Q: What does PET-OMat-S (machine-learned potential) give for AgAlTe2 in #31 ((100) in-plane biaxial strain of +1.6%)?
A: The lowest zone-center optical phonon frequency (negative if imaginary) is 25.56 cm-1.

Task: estimate the GGA-PBEsol result for In3Ga5P2As6 in #160 (under +3.6% shear between [1-100] and [0001]).
Answer: lowest zone-center optical phonon frequency (negative if imaginary) 24.88 cm-1